First-principles data

formula	symmetry	system	method	remark	result
Ba2Pt4Ga3Ge	P-4m2	-	DFT-r2SCAN	-	energy above hull 53 meV/atom; cohesive energy 4.77 eV/atom; states at Fermi level 0.53 per eV per atom; unenhanced Sommerfeld coefficient 12.5 mJ/(mol K²); density 10.59 g/cm³; formation energy with spin-orbit coupling -0.827 eV/atom
TaW2N3	R32	-	DFT-PBEsol	-	entropy at 298.15 K 126.72 J/(mol K)
NbFePtPd	I-4m2	constrained to the VFePtPd lattice	PBEsol+DMFT	-	electronic heat capacity coefficient γ 34.324 mJ/(mol K²)
amorphous Si58H17N15O10 at 2.235 g/cm³	-	-	r2SCAN+rVV10	a learned potential made the glass	vibrational entropy at 300 K 1.77 k_B per atom; zero-point energy 107 meV/atom
TiRh6Zn5	Cmmm	-	DFT-r2SCAN	-	energy above hull 0.0 meV/atom; cohesive energy 4.33 eV/atom; states at Fermi level 0.35 per eV per atom; unenhanced Sommerfeld coefficient 10.0 mJ/(mol K²); density 10.21 g/cm³
Ti6O2N	Pnnm	-	DFT-r2SCAN	-	energy above hull 11 meV/atom; cohesive energy 6.08 eV/atom; states at Fermi level 0.45 per eV per atom; unenhanced Sommerfeld coefficient 9.63 mJ/(mol K²); density 5.07 g/cm³
La4AgAl3	P4/mmm	-	DFT-r2SCAN	-	energy above hull 65 meV/atom; cohesive energy 4.02 eV/atom; states at Fermi level 0.55 per eV per atom; unenhanced Sommerfeld coefficient 10.48 mJ/(mol K²); density 5.59 g/cm³
Zr3NiRhPtAl3	P-6	-	DFT-r2SCAN	-	energy above hull 0.0 meV/atom; cohesive energy 5.76 eV/atom; states at Fermi level 0.43 per eV per atom; unenhanced Sommerfeld coefficient 9.18 mJ/(mol K²); density 7.76 g/cm³; formation energy with spin-orbit coupling -0.918 eV/atom
MnRh2Al3	P4/mmm	-	PBEsol+DMFT	-	electronic heat capacity coefficient γ 52.332 mJ/(mol K²)
CuPS	Pnma	-	DFT-r2SCAN	-	energy above hull 3 meV/atom; cohesive energy 3.71 eV/atom; states at Fermi level 0.04 per eV per atom; unenhanced Sommerfeld coefficient 0.24 mJ/(mol K²); density 4.05 g/cm³
NiAgBr6	C2/m	-	PBEsol+DMFT	-	electronic heat capacity coefficient γ 23.552 mJ/(mol K²)
ordered In0.75Ga0.25	Imm2	-	DFT-r2SCAN	-	cohesive energy 2.44 eV/atom; states at Fermi level 0.44 per eV per atom; unenhanced Sommerfeld coefficient 1.03 mJ/(mol K²); density 6.97 g/cm³